Compound	Symmetry	Theory	Remark	Result
CrIr₂Sn	Fm3̄m	MACE-MPA-0 (machine-learned potential)	-	unit cell volume (Z = 4) 250.1 Å³; volume per atom 15.63 Å³
Pd₂NiTe₆	C2/m	DFT (PBEsol)	-	unit cell volume (Z = 2) 451.7 Å³
HfFeGe₂	Immm	DFT (PBE)	-	unit cell volume 737.3 Å³; number of formula units Z 12; volume per atom 15.36 Å³
NbSe₂Br₂	C2/m	r2SCAN+D3(BJ)-ATM+SOC	-	unit cell volume (Z = 4) 520.8 Å³
LiTaOsSn	F-43m	optB88-vdW	-	unit cell volume (Z = 4) 257.2 Å³
Ag4Al3	Cm	DFT (r2SCAN)	-	unit cell volume (Z = 2) 232.5 Å³
strontium digermanide (SrGe₂)	R3̄m	MACE-MPA-0 (machine-learned potential)	-	unit cell volume (hexagonal axes, 9 atoms) 240.4 Å³; volume per atom 26.71 Å³
Ga5NSb4	Imm2	MACE-MPA-0 (machine-learned potential)	-	unit cell volume 510.4 Å³; number of atoms in the cell 20; volume per atom 25.52 Å³
Ca2SnO4	I4/mmm	DFT (r2SCAN)	-	unit cell volume 192.9 Å³; number of atoms in the cell 14; volume per atom 13.78 Å³
HfCu₂As₂	P3̄m1	r2SCAN+rVV10	-	unit cell volume 83.35 Å³; number of formula units Z 1
Rb2ThI5Br	I4mm	r2SCAN+rVV10	-	unit cell volume (18 atoms) 807.8 Å³; volume per atom 44.88 Å³
olivine ferric orthophosphate	-	PET-OMat-S (machine-learned potential)	not the ground state	unit cell volume (24 atoms) 274.7 Å³; volume per atom 11.44 Å³
orthorhombic barium silicide	-	DFT (r2SCAN)	-	unit cell volume 707.8 Å³; number of atoms in the cell 24; volume per atom 29.49 Å³
RbPuO₄	P4/mmm	DFT (r2SCAN)	-	unit cell volume 108.7 Å³; number of formula units Z 1
B27 titanium monosilicide	-	r2SCAN+D3(BJ)-ATM	-	unit cell volume (8 atoms) 116.5 Å³
Cd₄Hg₄Te₇Se	P3m1	Stillinger-Weber (force field)	-	unit cell volume 528.4 Å³; number of formula units Z 1
MoV	Cmmm	MACE-MPA-0 (machine-learned potential)	-	unit cell volume 58.86 Å³; number of atoms in the cell 4
alpha-TiCr₂	-	DFT (r2SCAN)	-	unit cell volume 317.8 Å³; number of atoms in the cell 24; volume per atom 13.24 Å³
CsCl-type LiPd	Pm-3m	DFT (r2SCAN)	-	unit cell volume (2 atoms) 25.92 Å³
copper germanium telluride (Cu₂GeTe₃)	Fdd2	DFT (r2SCAN)	-	unit cell volume 2576 Å³; number of atoms in the cell 96
Nb3CuN	Pm-3m	r2SCAN+D3(BJ)-ATM+SOC	-	unit cell volume (Z = 1) 73.26 Å³
K₃YLu₂Te₆	C2/m	r2SCAN-L	-	unit cell volume 830.3 Å³; number of formula units Z 2
Sr₃AgAl₃Ge₂	P6̄2m	DFT (r2SCAN)	-	unit cell volume (9 atoms) 213.9 Å³
Ca₂In(OH)S₃	R3̄m	HSE06+D3	-	unit cell volume (hexagonal axes, 48 atoms) 876.5 Å³; volume per atom 18.26 Å³
BaPdAlSi₂	I4̄m2	DFT (r2SCAN)	-	unit cell volume 201.5 Å³; number of atoms in the cell 10; volume per atom 20.15 Å³
GdLaO₃	P3m1	DFT (PBEsol)	-	unit cell volume (Z = 1) 74.58 Å³; volume per atom 14.92 Å³
hcp gold	-	r2SCAN+rVV10	-	unit cell volume (2 atoms) 34.78 Å³; volume per atom 17.39 Å³
PbHgS2	P3m1	DFT (r2SCAN)	-	unit cell volume 122.2 Å³; number of formula units Z 1
BaAl₂NbO₆	R32	DFT (PBEsol)	-	unit cell volume (hexagonal axes, Z = 3) 324.5 Å³
Ni₅O₆	P4/mmm	DFT (r2SCAN)	-	unit cell volume (11 atoms) 102.8 Å³
TaNb	Pm3̄m	DFT (LDA)	-	unit cell volume 34.39 Å³; number of formula units Z 1; volume per atom 17.19 Å³
Nb₂V₃W₃	Cmmm	MACE-MPA-0 (machine-learned potential)	-	unit cell volume 251.9 Å³; number of atoms in the cell 16; volume per atom 15.74 Å³